Simulation summary

monoclinic Mn3O5F (P2/m) / hybrid DFT (HSE06) / computed band gap: 0.00 eV
TiPdPt2 (P4/mmm) / DFT (r2SCAN) / volume: 14.9 Å³ per atom
tetragonal ScHfAl6 (P4/mmm) / DFT (r2SCAN) / reflectance (450 nm): 56 % / reflectance (550 nm): 56 % / reflectance (633 nm): 49 % / reflectance (650 nm): 48 %
orthorhombic MoNiSi (Pnma) / hybrid DFT (HSE06) / density of states within about 0.4 eV of the Fermi level: 0.440 states/eV per atom
MgZnS2 (P3m1), (11-20) surface, 5.8 Å film / mBEEF (remark: doubtful: it includes the strain energy of another functional's geometry) / surface energy: 0.53 J/m²
orthorhombic GeSiC (Imm2), -3% axial strain in the [100] direction / DFT (r2SCAN) (remark: without LO-TO splitting) / highest zone-center phonon: 699 cm⁻¹
trigonal BaMg2Sb2 (P-3m1) / HSE06 with spin–orbit coupling / undoped Seebeck coefficient (600 K): -135 μV/K / undoped Seebeck coefficient (900 K): -117 μV/K
Tl2VBr4 (Pbam) / r2SCAN+U+rVV10 / nearest neighbours (V–Br): 2.63 Å / nearest neighbours (Tl–Br): 3.22 Å
MnCo4Ga3 (Pmmm) / DFT (r2SCAN) / mean Bader basin volume (Mn): 10.5 Å³ / mean Bader basin volume (Co): 12.1 Å³ / mean Bader basin volume (Ga): 11.7 Å³
cubic RhSbSe (P213) / a photodiode's simulation (drift-diffusion, with HSE06's gap and AMSET on r2SCAN's bands) / photodiode bandwidth: 7.63 GHz / bandwidth-efficiency product: 7.63 GHz / saturation current density: 985.9 A/cm² / quantum efficiency at 780 nm: 100 %
BaCaIrAgN (Imma), +1% biaxial strain in the (001) plane, other dimensions held / hybrid DFT (HSE06) / lowest optical phonon at the zone centre (negative if imaginary): 18.71 cm⁻¹
ThNF (R-3m), (10-10) surface, 4.6 Å film / hybrid DFT (HSE06) / surface ionization energy: 4.20 eV